Task: estimate the r2SCAN result for ScAuGe in P63mc.
Answer: B0 112 GPa

Task: estimate the r2SCAN result for CeCu5Sn in Pnma.
Answer: magnitude of ms(Ce) with SOC 0.86 μB

Q: What does r2SCAN give for Ba2CdF6 in Immm?
A: The energy separation between the two highest valence bands is 0.02 eV.

Q: What does r2SCAN give for Ta5FeRu4 in P4/mmm?
A: The unscreened free-carrier plasma energy ħω_p is 4.05 eV, the unscreened plasma energy (minimum over polarisation directions) is 2.77 eV, the lowest plasmon energy is 16.13 eV, the solar absorptance αs (opaque) is 42 %, the visible light transmittance of a 10 nm film is 18 % and the bandwidth of hyperbolic dispersion is 0.00 eV.

Q: What does r2SCAN give for TiSb2 in C2/m?
A: The mean net atomic charge of Ti from Bader analysis is 1.25 e and the mean net atomic charge of Sb from Bader analysis is -0.63 e.

Task: estimate the r2SCAN result for MgZr4S8 in C2/m.
Answer: average Bader volume per Mg atom 5.8 Å³, average Bader volume per Zr atom 12.8 Å³ and average Bader volume per S atom 28.5 Å³

Q: What does r²SCAN with spin–orbit coupling give for NaSn2(AsO4)3 in R-3c?
A: The magnitude of the valence-band spin splitting is 0.00 meV, the spin-splitting coefficient αVB is 0.00 eV Å, the conduction-band spin splitting Δc is 0.00 meV and the spin-splitting coefficient α for conduction electrons is 0.00 eV Å.

Task: estimate the r2SCAN result for Ag2MgGaS4 in I-4 (remark: metallic, and in good metals electrons carry most of the heat).
Answer: Pugh ratio (K/G) 5.14, longitudinal elastic wave velocity (vl) 4.40 km s⁻¹, transverse speed of sound 1.73 km s⁻¹, mean sound velocity vm 1.96 km s⁻¹, TD 207 K and minimal lattice thermal conductivity (k_min) 0.55 W/(m K)

Q: What does PET-MAD-S 1.6 (machine-learned potential) give for the (010) facet of ordered Hf0.5Ti0.5Ge2 in Amm2 (film thickness 7.4 Å)?
A: The surface formation energy is 1.6 J m⁻².

Q: What does r2SCAN give for Dy2Ru3Ga9 in Cmcm?
A: The mean net atomic charge of Dy from Bader analysis is 1.55 e, the mean net atomic charge of Ru from Bader analysis is -0.97 e and the mean net atomic charge of Ga from Bader analysis is -0.02 e.

Q: What does HSE06 give for NdPdBi in F-43m?
A: The intrinsic Seebeck coefficient at 300 K is 178 μV/K, the intrinsic Seebeck coefficient at 600 K is 76 μV/K and the intrinsic Seebeck coefficient at 900 K is 41 μV/K.

Q: What does r²SCAN+U give for β-Mn2V2O7 in C2/m?
A: The magnetization M is 0.9 Bohr magnetons per atom.

Q: What does r2SCAN give for the (311) facet of L12 Fe3Pt (film thickness 6.6 Å)?
A: The D(E) averaged from about 0.2 eV below to about 0.2 eV above EF is 0.819 states/eV per atom, the spin polarization around the Fermi energy is -67.71 % and the maximum atom-resolved spin moment is 3.271 μB.

Task: estimate the r2SCAN result for Zr2Pd2GaSb in I-42d.
Answer: vibrational free energy at 50 K 29 meV/atom, vibrational free energy at 100 K 25 meV/atom, vibrational free energy at 200 K 6 meV/atom, vibrational free energy at 298 K -24 meV/atom, vibrational free energy at 600 K -160 meV/atom and vibrational free energy at 1000 K -399 meV/atom

Q: What does r2SCAN give for La10Si8N3 in P-62m?
A: The C11 is 116 GPa, the C12 is 29.3 GPa, the C13 is 52.0 GPa, the C33 is 142 GPa and the C44 is 53.9 GPa.

Q: What does r²SCAN+rVV10 give for ZnSc2Te4 in Fd-3m?
A: The asymmetry parameter of the electric field gradient at Te is 0.00.

Q: What does LDA give for ordered AgBr0.75Cl0.25 in Amm2?
A: The hole eff. mass (directional harmonic avg.) is 0.423 mₑ.

Task: estimate the PET-MAD-S 1.6 (machine-learned potential) result for Mg3Cu2In in P4/mmm ((001) biaxial strain, ε = +1.5%).
Answer: lowest optical phonon frequency at Γ (imaginary shown as negative) 72.21 1/cm

Q: What does r2SCAN give for Rh4Pt4Sn in I4/mmm?
A: The Rh 4d PDOS at EF (states/eV/Rh atom) is 1.48, the Pt 5d PDOS at EF (states/eV/Pt atom) is 0.68, the Sn 5s PDOS at EF (states/eV/Sn atom) is 0.047 and the Sn 5p PDOS at EF (states/eV/Sn atom) is 0.10.

Q: What does r2SCAN give for YCu2Sn2 in C2/m?
A: The volume-normalized absorption cross section of a small nanosphere in water (400–700 nm) is 14 μm²/μm³ and the volume-normalized absorption cross section of a small nanosphere in water (700–1350 nm) is 5.2 μm²/μm³.

Q: What does r2SCAN give for Ag2BiAsSe4 in Imma (remark: has imaginary modes; may be too low, without LO-TO splitting)?
A: The max. phonon frequency is 186 1/cm.

Task: estimate the MS0 result for Os2Au5Si in Pbam (at the lattice parameters of Fe2Au5Si).
Answer: D(E) averaged from about 0.4 eV below to about 0.4 eV above EF 0.637 states/eV per atom

Q: What does r2SCAN give for K2Cu2ThS4 in C2/m?
A: The ∂Eg/∂p is -41.8 meV/GPa, the calculated volumetric deformation potential of the energy gap is 1.70 eV, the calculated hydrostatic deformation potential of the lowest direct gap (dE/d ln V) is 1.70 eV and the hydrostatic bulk modulus is 40.7 GPa.

Task: estimate the r²SCAN+U result for a statistically disordered mixed crystal of Sn0.75V0.25O2 in P42/mnm.
Answer: heat of formation -2.1 eV/atom